Simulation summary

Formula  Space group  Case  observed  Method  Result
β1-NiZn  P4/mmm  -  -  AM05  resistivity times mean free path, ρλ (in the basal plane) 13.26 10⁻¹⁶ Ω m²; resistivity times mean free path, ρλ (along c) 6.361 10⁻¹⁶ Ω m²
Co2(TeO3)Cl2  P21/m  -  -  r2SCAN+U+rVV10  largest atomic moment 2.57 μB; magnetisation 0.00 T; lead of parallel spins over the best other order -14 meV per magnetic atom
BaZn2  P6/mmm  -  -  r2SCAN meta-GGA  volume 28 Å³/atom
Na2Te2  Pbam  -  -  r2SCAN+rVV10  calculated Kane energy of the transition across the least direct gap 0.00 eV
α-GaO(OH)  Pnma  -  density 5.2 g/cm³ (orthorhombic)  r2SCAN meta-GGA  density 5.20 g/cm³; energy above competing phases -13 meV/atom; cohesive energy 4.44 eV/atom
H6 K2 Si1  P63mc  -  -  r2SCAN meta-GGA  density 1.65 g/cm³; energy above competing phases 8 meV/atom; cohesive energy 2.51 eV/atom
(110) half-Heusler YAuSn surface  -  7.0 Å film  -  PET-OMAD-S (machine-learned potential)  surface energy 1.3 J/m2
Cu1 Na2 P1  Cmcm  -  -  HSE06 hybrid DFT  calculated band gap 1.3 eV
Cu3 Ga1  Pm-3m  -  -  SevenNet-0 (machine-learned potential)  lowest optical phonon at the zone centre (negative if imaginary) 114.8 cm⁻¹
Hf3 N5 Sc1  Cm  -  -  r2SCAN+rVV10  energy above competing phases 13 meV/atom; cohesive energy 7.40 eV/atom
Cs1 Cu1 Hf1 Se1 Te2  Cmcm  -  -  r2SCAN meta-GGA  density 6.49 g/cm³; cohesive energy 4.05 eV/atom
AuCu3-type LaBi3  -  -  -  GGA-PBEsol  volume 30 Å³/atom
Na1 Nb1 O2  P63/mmc  -  -  GGA-PBEsol  shear modulus (Hill average) 108.4 GPa; Young's modulus (Hill average) 265.1 GPa; elastic constant C11 384.3 GPa; elastic constant C12 112.9 GPa; elastic constant C13 55.39 GPa
Al1 Mn1 O6 Sb2  P1  -  -  r2SCAN+rVV10  magnetic moment 0.0 μB/atom
C7 Si1  P-43m  -  -  GGA-PBEsol  longitudinal speed of sound in a polycrystal 15.35 km/s; transverse speed of sound in a polycrystal 10.01 km/s; elastic Debye temperature 1723 K
zinc-blende GaAs  F-43m  -  band gap 1.43 eV (sphalerite, at Γ)  GW (G0W0 from PBEsol)  calculated band gap 1.3 eV